DFT results

According to r²SCAN, La3Mg3Pd2In [P-62m] has a compression modulus of 57 GPa. At the r2SCAN + spin-orbit coupling level, conduction electrons in half-Heusler LiInSn [No. 216] (remark: The undoped crystal's own electrons and holes change the coefficient by 10 μV/K or more up to 10²⁰ per cm³ at 300 K, up to 10²⁰ at 600 K and up to 10²⁰ at 900 K, and the second set's often at heavier doping and lower temperature too. Those values hang on the overlap, and on giving electrons and holes the same relaxation time. r2SCAN can close a real gap. HSE06 gives these bands no gap) shows an absolute Seebeck coefficient S(T = 300 K) at doping level N = 1e+18 cm⁻³ of -20 μV K⁻¹, an absolute Seebeck coefficient S(T = 300 K) at doping level N = 1e+19 cm⁻³ of -21 μV K⁻¹, an absolute Seebeck coefficient S(T = 300 K) at doping level N = 1e+20 cm⁻³ of -29 μV K⁻¹ and an absolute Seebeck coefficient S(T = 300 K) at doping level N = 1e+21 cm⁻³ of -32 μV K⁻¹. According to r²SCAN, Cr4SnS8 [No. 216] has a pressure derivative of the band gap of 1.0 meV/GPa, a calculated band gap volume deformation potential of -0.06 eV, a calculated logarithmic volume derivative of the minimum direct bandgap of -0.37 eV, a logarithmic volume derivative of the magnetic moment of 0.40 and an inverse volume compressibility of 60.0 GPa. At the r²SCAN level, Heusler Co2TiAl shows a 450 nm reflectance of 53 %, a 550 nm reflectance of 49 %, a 633 nm reflectance of 48 % and a 650 nm reflectance of 48 %. According to r²SCAN, PbBiF7 [No. 4] has a distance between the nearest lead and fluorine atoms of 2.05 Å and a distance between the nearest bismuth and fluorine atoms of 2.25 Å. According to PET-OMat-S (machine-learned potential), NaBaP [No. 129] has a min. optical phonon freq. at Γ (imag. as negative) of 68.95 cm^-1, a mean κ_lat (T = 300 K) of 1.680 W/(m·K), a basal-plane (⊥ c) lattice thermal conductivity at T = 300 K of 1.898 W/(m·K), a κph ∥ c at 300 K of 1.243 W/(m·K) and a directionally averaged lattice thermal conductivity at 300 K without isotope scattering of 1.683 W/(m·K). At the PBEsol level, Ni3Ga2Al [No. 164] shows an average volume per atom of 11.8 Å^3/atom. At the r²SCAN level, Sr2Zn4Ge3Bi [No. 115] shows a Zn 3d electron count per atom (filled states) of 10, a centroid of the occupied Zn 3d PDOS (EF = 0) of -7.87 eV, a Ge 4s electron count per atom (filled states) of 1.7, a centroid of the occupied Ge 4s PDOS (EF = 0) of -8.62 eV, a Ge 4p electron count per atom (filled states) of 3.9 and a centroid of the occupied Ge 4p PDOS (EF = 0) of -2.83 eV.